monoclinic BaLaAgO3 (P2_1/m, #11) by r²SCAN -> Froehlich coupling parameter of the electron polaron 3.09, electron polaron binding energy Ep 150 meV, polaron effective mass m*p (electron) 2.0 m_0, averaged LO-phonon energy ELO 46 meV
monoclinic AgAlP2S6 (C2, #5) by r2SCAN+rVV10 and r2SCAN -> Froehlich coupling parameter of the electron polaron 0.819, electron polaron binding energy Ep 28 meV, polaron effective mass m*p (electron) 0.48 m_0, αh 1.20, E_bind of the hole polaron 41 meV, polaron-renormalized hole effective mass 1.0 m_0
monoclinic BiTeO4 (Cc, #9) by r²SCAN -> Froehlich coupling parameter of the electron polaron 2.63, electron polaron binding energy Ep 144 meV, polaron effective mass m*p (electron) 1.6 m_0, αh 3.58, E_bind of the hole polaron 199 meV, averaged LO-phonon energy ELO 53 meV
chondrodite Mg5Si2O8F2 by r²SCAN -> Froehlich coupling parameter of the electron polaron 2.10, electron polaron binding energy Ep 175 meV, polaron effective mass m*p (electron) 0.67 m_0, αh 7.05, averaged LO-phonon energy ELO 81 meV
MoTe2 (P-6m2) by r2SCAN+rVV10 and r2SCAN -> Froehlich coupling parameter of the electron polaron 0.071, electron polaron binding energy Ep 2.2 meV, polaron effective mass m*p (electron) 0.57 m_0, averaged LO-phonon energy ELO 31 meV